DFT results

VRuIr2 [P4/mmm], 99Ru Mössbauer resonance by DFT-r2SCAN → Ru Mössbauer isomer shift with respect to ruthenium metal -0.06 mm/s, eQV_zz(Ru) -0.03 mm/s, electric field gradient (EFG) Vzz at ruthenium nuclei -0.35 ×10²¹ V/m², quadrupole asymmetry parameter for ruthenium 0.00
La2Ni3RuAs4 [P-4m2], 99Ru Mössbauer spectrum by DFT-r2SCAN → Ru Mössbauer isomer shift with respect to ruthenium metal -0.55 mm/s, eQV_zz(Ru) -0.60 mm/s, electric field gradient (EFG) Vzz at ruthenium nuclei -7.77 ×10²¹ V/m², quadrupole asymmetry parameter for ruthenium 0.00
AcRuAsH [P4/nmm], 99Ru Mössbauer resonance by DFT-r2SCAN → Ru Mössbauer isomer shift with respect to ruthenium metal -0.55 mm/s, eQV_zz(Ru) 0.04 mm/s, electric field gradient (EFG) Vzz at ruthenium nuclei 0.51 ×10²¹ V/m², quadrupole asymmetry parameter for ruthenium 0.00
Nb6Mo3Ru [P21/m], 99Ru Mössbauer spectrum by DFT-r2SCAN → Ru Mössbauer isomer shift with respect to ruthenium metal 0.06 mm/s, eQV_zz(Ru) -0.09 mm/s, electric field gradient (EFG) Vzz at ruthenium nuclei -1.13 ×10²¹ V/m², quadrupole asymmetry parameter for ruthenium 0.50
LaRuZn3 [P2_1/m], 99Ru Mössbauer resonance by DFT-r2SCAN → Ru Mössbauer isomer shift with respect to ruthenium metal -0.41 mm/s, eQV_zz(Ru) 0.77 mm/s, electric field gradient (EFG) Vzz at ruthenium nuclei 9.98 ×10²¹ V/m², quadrupole asymmetry parameter for ruthenium 0.51
RuSbTe [Pmn2_1], 99Ru Mössbauer resonance by DFT-r2SCAN → Ru Mössbauer isomer shift with respect to ruthenium metal -0.54 mm/s, eQV_zz(Ru) 0.59 mm/s, electric field gradient (EFG) Vzz at ruthenium nuclei 7.65 ×10²¹ V/m², quadrupole asymmetry parameter for ruthenium 0.65
BiRu2O6 [P-31m], 99Ru Mössbauer resonance by DFT-r2SCAN → Ru Mössbauer isomer shift with respect to ruthenium metal -0.15 mm/s, eQV_zz(Ru) 0.20 mm/s, electric field gradient (EFG) Vzz at ruthenium nuclei 2.61 ×10²¹ V/m², quadrupole asymmetry parameter for ruthenium 0.00
RuIr3Cu2B3 [Amm2], 99Ru Mössbauer resonance by DFT-r2SCAN → Ru Mössbauer isomer shift with respect to ruthenium metal -0.30 mm/s, eQV_zz(Ru) -0.22 mm/s, electric field gradient (EFG) Vzz at ruthenium nuclei -2.90 ×10²¹ V/m², quadrupole asymmetry parameter for ruthenium 0.72
Ta4Ru2N [Fd-3m], 99Ru Mössbauer resonance by DFT-r2SCAN → Ru Mössbauer isomer shift with respect to ruthenium metal 0.10 mm/s, eQV_zz(Ru) 0.27 mm/s, electric field gradient (EFG) Vzz at ruthenium nuclei 3.49 ×10²¹ V/m², quadrupole asymmetry parameter for ruthenium 0.00
V2ReRu [P4/mmm], 99Ru Mössbauer resonance by DFT-r2SCAN → Ru Mössbauer isomer shift with respect to ruthenium metal 0.05 mm/s, eQV_zz(Ru) -0.13 mm/s, electric field gradient (EFG) Vzz at ruthenium nuclei -1.61 ×10²¹ V/m², quadrupole asymmetry parameter for ruthenium 0.00
CaRuPF [P4/nmm], 99Ru Mössbauer resonance by DFT-r2SCAN → Ru Mössbauer isomer shift with respect to ruthenium metal -0.35 mm/s, eQV_zz(Ru) 0.49 mm/s, electric field gradient (EFG) Vzz at ruthenium nuclei 6.31 ×10²¹ V/m², quadrupole asymmetry parameter for ruthenium 0.00
NbFeRuPt [Pmmm], 99Ru Mössbauer resonance by DFT-r2SCAN → Ru Mössbauer isomer shift with respect to ruthenium metal -0.14 mm/s, eQV_zz(Ru) -0.38 mm/s, electric field gradient (EFG) Vzz at ruthenium nuclei -4.87 ×10²¹ V/m², quadrupole asymmetry parameter for ruthenium 0.81